Calculated properties

Within DFT-r2SCAN, Si: silicon with 1 Ni, 1 P and 2 H added, and 2 Si removed, structure 12856c is found to have an energy relative to the initial configuration of -0.28 eV. Within PBEsol, MoS2: monolayer MoS2 with 2 O and 1 H added, and 1 Mo removed, structure 7f23a3 is found to have an energy relative to the initial configuration of -0.35 eV. Within PBEsol, HfO2: monoclinic HfO2 with 1 Mg and 1 O added, in charge state +2, structure d8e15c is found to have an energy relative to the initial configuration of -0.07 eV. Within PBEsol, SiC: 4H-SiC with 2 N added and 3 C removed, in charge state +2, structure ce7b28 is found to have an energy relative to the initial configuration of 0.10 eV.